Calculated properties

Na5InF8 [I-4] was studied in PBEsol+D3(BJ), where its electron effective mass m* equals 0.62 m₀.
hexagonal SrAs [#189] was studied in r2SCAN+rVV10, where its electron effective mass m* equals 0.23 m₀.
rhombohedral Bi2GeSe4 [#160] was studied in r2SCAN+rVV10, where its electron effective mass m* equals 0.41 m₀.
Within WC, tetragonal Li2AlF5 [#123] is found to have an electron effective mass m* of 0.70 m₀.
Within DFT (PBEsol), tetragonal BeAg2SiS4 [#82] is found to have an electron effective mass m* of 0.23 m₀.
Within AM05, monoclinic K2H2Te [#15] (remark: doubtful) is found to have an electron effective mass m* of 0.48 m₀.
orthorhombic Ga2BN3 [#44] was studied in r2SCAN meta-GGA, where its electron effective mass m* equals 0.28 m₀.
Within r2SCAN+rVV10, spinel Rb2Hg(CN)4 is found to have an electron effective mass m* of 8.40 m₀.
hexagonal ScAsSe2S [#176] (carriers: electrons) was studied in HSE06 with spin-orbit coupling where it matters, over all directions, where its electron effective mass m* equals 0.55 m₀.
cubic Rb2HgSe [#225] was studied in WC (remark: doubtful), where its electron effective mass m* equals 0.43 m₀.
Within r2SCAN meta-GGA, monoclinic LiYb2Cl5 [#15] is found to have an electron effective mass m* of 0.39 m₀.
Within r2SCAN meta-GGA, double antiperovskite Na6OSI2 is found to have an electron effective mass m* of 0.29 m₀.
orthorhombic Cs2Pa2S5 [#64] was studied in r2SCAN+rVV10, where its electron effective mass m* equals 6.90 m₀.
Rb3AcNp2Te6 [C2/m] was studied in r2SCAN+rVV10, where its electron effective mass m* equals 0.55 m₀.
Within DFT-LDA, monoclinic PbRuO3 [#11] (at 4 GPa) (remark: doubtful) is found to have an electron effective mass m* of 0.99 m₀.
Within r2SCAN+U, orthorhombic LuFeO3 is found to have an electron effective mass m* of 4.00 m₀.
Within rVV10, rhombohedral Pb2GeBr6 [#166] is found to have an electron effective mass m* of 0.47 m₀.
Within r2SCAN meta-GGA, cubic KBaHgSb [#216] is found to have an electron effective mass m* of 0.22 m₀.
Within r2SCAN+rVV10, tetragonal Fr5HF4 [#87] is found to have an electron effective mass m* of 0.60 m₀.
tetragonal ZnCdHg2S4 [#82] was studied in r2SCAN meta-GGA, where its electron effective mass m* equals 0.09 m₀.
hexagonal RbLa2C6O6N6Cl [#176] was studied in r2SCAN meta-GGA, where its electron effective mass m* equals 37.00 m₀.
In6Al2P5As3 [Cm] was studied in DFT-LDA, where its electron effective mass m* equals 0.05 m₀.
cubic NaMoIn2F6 [#225] was studied in MS1, where its electron effective mass m* equals 0.46 m₀.
Within r2SCAN meta-GGA, monoclinic RbBiO2 [#15] is found to have an electron effective mass m* of 0.79 m₀.
tetragonal Na2BeGeS4 [#82] was studied in r2SCAN meta-GGA, where its electron effective mass m* equals 2.21 m₀.
K2Na2P2S6 [C2/m] was studied in r2SCAN+rVV10, where its electron effective mass m* equals 1.00 m₀.
Within r2SCAN meta-GGA, trigonal K3LiPu2O9 [#164] is found to have an electron effective mass m* of 4.00 m₀.
trigonal CdNpTiO6 [#163] was studied in r2SCAN meta-GGA, where its electron effective mass m* equals 3.20 m₀.
Within r2SCAN+rVV10, Pu2NI3 [C2/m] is found to have an electron effective mass m* of 11.00 m₀.
Within r2SCAN+rVV10, orthorhombic LiHI [#71] is found to have an electron effective mass m* of 0.62 m₀.
rhombohedral Ba2SrReO6 [#148] was studied in r2SCAN meta-GGA, where its electron effective mass m* equals 2.70 m₀.
Within BEEF-vdW, tetragonal LiO2I [#138] is found to have an electron effective mass m* of 1.03 m₀.